DFT results

Crystal, Symmetry, Case, Method, Median mean free path (MFP) of heat-conducting phonons [nm], Median vg (heat carriers) [km/s], Median relaxation time τ of the heat carriers [ps]
RuAsP, #10, at 300 K, DFT-r2SCAN, 69, 3.5, 18
rock-salt columbium carbide, -, at 600 K, DFT-r2SCAN, 68, 3.2, 21
LaAu2O4, C2/c, at 600 K, DFT-r2SCAN, 21, 2.1, 9.2
BaAs2P, #12, at 300 K, r²SCAN+rVV10, 26, 2.0, 12
Zn3BeS4 (zinc beryllium sulfide), #121, at 600 K, DFT-r2SCAN, 100, 3.2, 29
Ba2TeF2, I4/mmm, at 600 K, r²SCAN+rVV10, 9.3, 1.8, 4.9
AgPtRhO4, Imma, at 600 K, DFT-r2SCAN, 5.5, 2.1, 2.9
Mg2ZnO3, Cmc21, at 300 K, DFT-r2SCAN, 110, 3.5, 29
Cu4PtO5, P2/m, at 600 K, DFT-r2SCAN, 39, 3.0, 12
Mg14CdZnO16, Pmmm, at 600 K, DFT-r2SCAN, 81, 5.3, 19
Ba2Zn2Bi2O, P63/mmc, at 300 K, r²SCAN+rVV10, 21, 1.6, 13
CaHfSi2O7, C2, at 600 K, DFT-r2SCAN, 3.0, 3.1, 1.0